When intermetallic Ca$_2$AuAl$_7$ (P$\bar{4}$m2) is calculated with DFT-PBEsol (remark: without LO-TO splitting), the ω$_{max}$(Γ) is 403 cm-1.
When Sn8GeSi (I-4) is calculated with DFT-r2SCAN, the lowest ω$_{opt}$(Γ) (< 0 if imaginary) is 57.07 cm-1.
When intermetallic Y$_2$AuIn (Amm2) is calculated with DFT-r2SCAN, the volume-normalized absorption cross section of a small nanosphere in water (400–700 nm) is 27 μm²/μm³ and the volume-normalized absorption cross section of a small nanosphere in water (700–1350 nm) is 6.0 μm²/μm³.
We ran HSE06+D3(BJ) on TiSnS$_2$Se$_2$ (Cm) (under uniaxial strain of -1.6% in the [010] direction) and found that its theoretical energy band gap is 0.00 eV.
When Pb$_3$Fe$_2$(PO$_4$)$_4$ (P2$_1$/c) is calculated with r2SCAN+U, the average on-site plus induced spin moment μ$_s$ per Fe is 5 μ_B.
When RbLaCdS3 (Cmcm) is calculated with r2SCAN+rVV10, the average Bader charge of Rb is 0.84 e, the average Bader charge of La is 1.91 e, the average Bader charge of Cd is 0.76 e and the average Bader charge of S is -1.17 e.
When Cs2NpBr4F2 (C2/m) is calculated with r2SCAN+U, the convex hull distance ΔE$_{hull}$ is 30 meV/atom and the mass density is 4.68 g/cm³.
We ran DFT-r2SCAN on the (01$\bar{1}$2) surface plane of Hf$_3$MoC$_4$ (hafnium molybdenum carbide) (R$\bar{3}$m) (top layer half a plane of C, then half a plane of Hf, half a plane of C and HfMo) and found that its outward shift δz of outer C atoms with respect to mid-slab is -0.42 angstrom.